First-principles data

Formula, Symmetry, Functional, Result
Ca2SnTe3, Immm, PBEsol, cell volume 378.3 Å³; number of formula units Z 2
ZrTe2, P63/mmc, rev-vdW-DF2, volume of the conventional unit cell (6 atoms) 184.2 Å³
BaTa8O14, Pbam, r2SCAN, volume of the conventional unit cell (Z = 2) 572.7 Å³
KAgNiP2, I-4m2, PBEsol, unit-cell volume 169.2 Å³; number of atoms in the cell 10